- monoclinic Ga2TaO3 in #6: r2SCAN volume of the unit cell (Z = 11) 977.5 Å³
- monoclinic GeSiCSn in #8: r2SCAN cell volume (Z = 4) 293.4 Å³
- orthorhombic TaAl2 in #65: LAK cell volume V (12 atoms) 194.8 Å³, volume per atom 16.23 Å³
- rhombohedral FeNi in #166: PBEsol unit-cell volume (hexagonal axes, 6 atoms) 64.68 Å³
- tetragonal Ti2Pt in #139: PBEsol conventional cell volume 93.06 Å³, number of atoms in the cell 6
- Tl2Bi2CuO5 in P4: r2SCAN+rVV10 volume of the unit cell 425.8 Å³, number of atoms in the cell 20
- rhombohedral CdSnCl6 in #148: PBEsol unit-cell volume (hexagonal axes) 587.3 Å³, number of formula units Z 3
- hexagonal TiGe in #194: vdW-DF-C09 cell volume (4 atoms) 70.69 Å³, volume per atom 17.67 Å³
- orthorhombic Sr2CoCrO5 in #46: r2SCAN+U conventional cell volume (Z = 4) 473.8 Å³
- NbMoN2 in P63/mmc: TM volume of the unit cell 83.23 Å³, number of formula units Z 2, volume per atom 10.40 Å³
- Rb3As7 in Cc: r2SCAN+rVV10 unit cell volume 1377 Å³, number of formula units Z 4, volume per atom 34.43 Å³
- hcp Ag in P63/mmc: PBEsol unit cell volume (2 atoms) 33.40 Å³, volume per atom 16.70 Å³
- hexagonal ScPdGa in #187: r2SCAN unit cell volume 52.20 Å³, number of atoms in the cell 3
- rhombohedral AlBAsSb in #160: SevenNet-0 (machine-learned potential) (remark: doubtful: it relaxed to a cell whose proportions differ from the given one's by over 8%) unit-cell volume (hexagonal axes, 12 atoms) 242.1 Å³
- tetragonal Hf3Au2 in #139: HSE06 unit cell volume 202.7 Å³, number of formula units Z 2
- trigonal PbSi5Ge6 in #156: PET-MAD-S 1.6 (machine-learned potential) cell volume 275.2 Å³, number of atoms in the cell 12
- W5Mo in Cmmm: AM05 cell volume V (Z = 2) 184.9 Å³
- Ta2Al3Sn in Fmmm: r2SCAN volume of the unit cell (24 atoms) 520.9 Å³
- rhombohedral MgCd2WO6 in #146: r2SCAN unit cell volume (hexagonal axes, Z = 3) 348.0 Å³
- cubic Cd3HgS4 in #215: Stillinger-Weber (force field) volume of the unit cell 199.3 Å³, number of formula units Z 1
- orthorhombic NbW in #67: PBEsol unit cell volume 132.7 Å³, number of formula units Z 4
- rhombohedral AgAlF6 in #148: r2SCAN unit cell volume (hexagonal axes, 24 atoms) 281.5 Å³
- trigonal SrAl2Si2 in #164: r2SCAN cell volume V 113.0 Å³, number of formula units Z 1, volume per atom 22.61 Å³
- cubic GdPt6Tl in #225: r2SCAN cell volume V 548.2 Å³, number of atoms in the cell 32
- hexagonal NiAg2Sn2 in #187: r2SCAN volume of the unit cell 95.27 Å³, number of formula units Z 1
- orthorhombic LaNi2Al3 in #63: r2SCAN unit cell volume (24 atoms) 404.2 Å³
- tetragonal CoNiSi4 in #123: r2SCAN unit cell volume 75.90 Å³, number of formula units Z 1
- tetragonal HfGeSnSiO8 in #119: r2SCAN conventional cell volume 267.1 Å³, number of atoms in the cell 24, volume per atom 11.13 Å³
- monoclinic SbSe5 in #10: HSE06 unit cell volume (6 atoms) 150.8 Å³, volume per atom 25.14 Å³
- monoclinic potassium chromate(VI) in #12: r2SCAN unit cell volume (28 atoms) 465.4 Å³, volume per atom 16.62 Å³
- orthorhombic Ba5Ir5Ga in #38: r2SCAN volume of the unit cell 643.7 Å³, number of atoms in the cell 22
- rutile zinc difluoride: LAK unit cell volume (6 atoms) 70.38 Å³